* NbSb2V5 (space group P-4m2): r²SCAN colour CIELAB (L*) 82, colour CIELAB (a*) 1, colour CIELAB (b*) 1, colour CIELAB (C*) 1
* GaPt6Zr (space group P4/mmm): r²SCAN colour CIELAB (L*) 80, colour CIELAB (a*) 2, colour CIELAB (b*) -3, colour CIELAB (C*) 3
* TiSnS4 (space group P2/m): r2SCAN+rVV10 colour CIELAB (L*) 65, colour CIELAB (a*) -2, colour CIELAB (b*) 11, colour CIELAB (C*) 11
* Ga3SiSr2Zn4 (space group P-4m2): r²SCAN colour CIELAB (L*) 77, colour CIELAB (a*) -4, colour CIELAB (b*) -1, colour CIELAB (C*) 4
* Ga6LaZn (space group P4/mmm): r²SCAN colour CIELAB (L*) 82, colour CIELAB (a*) 2, colour CIELAB (b*) -4, colour CIELAB (C*) 4
* Ba3Pd4As4 (space group C2/m): r²SCAN colour CIELAB (L*) 67, colour CIELAB (a*) 0.00, colour CIELAB (b*) 10, colour CIELAB (C*) 10
* CuN2Ti4 (space group Cmcm): r²SCAN colour CIELAB (L*) 77, colour CIELAB (a*) 1, colour CIELAB (b*) 5, colour CIELAB (C*) 5
* Cu5La2Ni (space group Cmcm): r²SCAN colour CIELAB (L*) 80, colour CIELAB (a*) 3, colour CIELAB (b*) 3, colour CIELAB (C*) 4